With DFT (r2SCAN), we obtain for orthorhombic CuAgIn2 in Amm2, No. 38 an energy above the convex hull of 101 meV atom⁻¹, a cohesive energy of 2.86 eV atom⁻¹, a density of states at the Fermi level of 0.30 per eV per atom, an unrenormalized Sommerfeld coefficient γ_0 of 2.84 mJ/(mol K²) and a mass density of 8.63 g/cm3.
Calculations on hexagonal Mo3N in P-6m2, No. 187 with PBEsol+DMFT yield a Sommerfeld coefficient γ of 13.640 mJ/(mol K²).